Simulation summary

zinc blende magnesium selenide (F-43m, #216) was studied in r2SCAN+rVV10, where its volume equals 26.0 Å3/atom.
Al2 As1 In1 P2 (P3m1, #156) was studied in PET-MAD-S 1.6 (machine-learned potential), where its volume equals 23.0 Å3/atom.
Ti7Cl16 (P21/c) was studied in r2SCAN+U, where its relative change in magnetic moment per unit volumetric strain, (dM/M)/(dV/V) equals 0.10 and its incompressibility K equals 14.6 GPa.
Within r²SCAN, Gd1 N3 Y2 (P-3m1, #164) is found to have a hull distance of 3 meV per atom, a cohesion energy of 6.33 eV atom⁻¹ and a D_calc of 7.00 g/cc.